DFT results

crystal  space group  theory  result
cubic CaF2(111)/hexagonal WSe2(0001) heterointerface  -  r2SCAN+rVV10 with HSE06 band edges  valence-band offset (CaF2 minus WSe2) -4.45 eV; conduction-band offset (CaF2 minus WSe2) 3.62 eV
intermetallic Mn3Ir5  #65  r2SCAN meta-GGA  ρ_calc 16.97 g cm⁻³; formation energy ΔEcp relative to the most competing phases 37 meV atom⁻¹; cohesion energy 5.99 eV/atom; Fermi-level density of states 0.77 per eV per atom
intermetallic Zn5Ga2Al  #55  r2SCAN meta-GGA  closest Zn–Ga contact distance 2.76 Å; nearest-neighbour Zn–Zn distance 2.76 Å; closest Ga–Al contact distance 2.79 Å
calcium niobium vanadium oxide (Ca2NbVO6)  #14  r2SCAN+U  average spin moment per V atom including induced moments 2 μB